Simulation summary

DFT-r2SCAN predicts that SrIn2SnO6 (space group R-3) has a vibrational Helmholtz energy A_vib at 50 K of 60 meV/atom, a vibrational Helmholtz energy A_vib at 100 K of 58 meV/atom, a vibrational Helmholtz energy A_vib at 200 K of 48 meV/atom, a vibrational Helmholtz energy A_vib at 298 K of 30 meV/atom, a vibrational Helmholtz energy A_vib at 600 K of -63 meV/atom and a vibrational Helmholtz energy A_vib at 1000 K of -242 meV/atom.
DFT-r2SCAN predicts that ordered ZrSb0.5P0.5 (space group #194) has a vibrational Helmholtz energy A_vib at 50 K of 37 meV/atom, a vibrational Helmholtz energy A_vib at 100 K of 34 meV/atom, a vibrational Helmholtz energy A_vib at 200 K of 18 meV/atom, a vibrational Helmholtz energy A_vib at 298 K of -8 meV/atom, a vibrational Helmholtz energy A_vib at 600 K of -130 meV/atom and a vibrational Helmholtz energy A_vib at 1000 K of -350 meV/atom.
r²SCAN+rVV10 gives Ag2CdS2Se2Sn (space group #42) a vibrational Helmholtz energy A_vib at 50 K of 25 meV/atom, a vibrational Helmholtz energy A_vib at 100 K of 17 meV/atom, a vibrational Helmholtz energy A_vib at 200 K of -10 meV/atom, a vibrational Helmholtz energy A_vib at 298 K of -49 meV/atom, a vibrational Helmholtz energy A_vib at 600 K of -210 meV/atom and a vibrational Helmholtz energy A_vib at 1000 K of -483 meV/atom.
r²SCAN+U gives CrO10Si4Sr (space group #130) a vibrational Helmholtz energy A_vib at 50 K of 92 meV/atom, a vibrational Helmholtz energy A_vib at 100 K of 90 meV/atom, a vibrational Helmholtz energy A_vib at 200 K of 82 meV/atom, a vibrational Helmholtz energy A_vib at 298 K of 67 meV/atom, a vibrational Helmholtz energy A_vib at 600 K of -8 meV/atom and a vibrational Helmholtz energy A_vib at 1000 K of -160 meV/atom.
DFT-r2SCAN predicts that monoclinic lanthanum scandium borate (space group #15) has a vibrational Helmholtz energy A_vib at 50 K of 97 meV/atom, a vibrational Helmholtz energy A_vib at 100 K of 96 meV/atom, a vibrational Helmholtz energy A_vib at 200 K of 89 meV/atom, a vibrational Helmholtz energy A_vib at 298 K of 76 meV/atom, a vibrational Helmholtz energy A_vib at 600 K of 6 meV/atom and a vibrational Helmholtz energy A_vib at 1000 K of -138 meV/atom.
r²SCAN+U predicts that BaCe2O4 (space group #62) has a vibrational Helmholtz energy A_vib at 50 K of 42 meV/atom, a vibrational Helmholtz energy A_vib at 100 K of 39 meV/atom, a vibrational Helmholtz energy A_vib at 200 K of 24 meV/atom, a vibrational Helmholtz energy A_vib at 298 K of -1 meV/atom, a vibrational Helmholtz energy A_vib at 600 K of -118 meV/atom and a vibrational Helmholtz energy A_vib at 1000 K of -332 meV/atom.
r²SCAN+rVV10 predicts that C12H4F6 (space group #15) has a vibrational Helmholtz energy A_vib at 50 K of 164 meV/atom, a vibrational Helmholtz energy A_vib at 100 K of 163 meV/atom, a vibrational Helmholtz energy A_vib at 200 K of 156 meV/atom, a vibrational Helmholtz energy A_vib at 298 K of 146 meV/atom, a vibrational Helmholtz energy A_vib at 600 K of 91 meV/atom and a vibrational Helmholtz energy A_vib at 1000 K of -24 meV/atom.
r²SCAN+U predicts that BaCo2O7Si2 (space group #15) has a vibrational Helmholtz energy A_vib at 50 K of 78 meV/atom, a vibrational Helmholtz energy A_vib at 100 K of 76 meV/atom, a vibrational Helmholtz energy A_vib at 200 K of 66 meV/atom, a vibrational Helmholtz energy A_vib at 298 K of 49 meV/atom, a vibrational Helmholtz energy A_vib at 600 K of -37 meV/atom and a vibrational Helmholtz energy A_vib at 1000 K of -203 meV/atom.
r²SCAN+rVV10 gives I4PbSr4 (space group #12) a vibrational Helmholtz energy A_vib at 50 K of 13 meV/atom, a vibrational Helmholtz energy A_vib at 100 K of 3 meV/atom, a vibrational Helmholtz energy A_vib at 200 K of -33 meV/atom, a vibrational Helmholtz energy A_vib at 298 K of -81 meV/atom, a vibrational Helmholtz energy A_vib at 600 K of -272 meV/atom and a vibrational Helmholtz energy A_vib at 1000 K of -586 meV/atom.
DFT-r2SCAN gives cesium 5-azidotetrazolate (CsCN7) (space group #19) a vibrational Helmholtz energy A_vib at 50 K of 117 meV/atom, a vibrational Helmholtz energy A_vib at 100 K of 113 meV/atom, a vibrational Helmholtz energy A_vib at 200 K of 99 meV/atom, a vibrational Helmholtz energy A_vib at 298 K of 79 meV/atom, a vibrational Helmholtz energy A_vib at 600 K of -10 meV/atom and a vibrational Helmholtz energy A_vib at 1000 K of -175 meV/atom.
DFT-r2SCAN predicts that Ca2O3Sr (space group #164) has a vibrational Helmholtz energy A_vib at 50 K of 50 meV/atom, a vibrational Helmholtz energy A_vib at 100 K of 48 meV/atom, a vibrational Helmholtz energy A_vib at 200 K of 38 meV/atom, a vibrational Helmholtz energy A_vib at 298 K of 19 meV/atom, a vibrational Helmholtz energy A_vib at 600 K of -79 meV/atom and a vibrational Helmholtz energy A_vib at 1000 K of -266 meV/atom.
r²SCAN+rVV10 gives Mg4Te3Se (space group P-4m2) a vibrational Helmholtz energy A_vib at 50 K of 30 meV/atom, a vibrational Helmholtz energy A_vib at 100 K of 25 meV/atom, a vibrational Helmholtz energy A_vib at 200 K of 3 meV/atom, a vibrational Helmholtz energy A_vib at 298 K of -30 meV/atom, a vibrational Helmholtz energy A_vib at 600 K of -173 meV/atom and a vibrational Helmholtz energy A_vib at 1000 K of -422 meV/atom.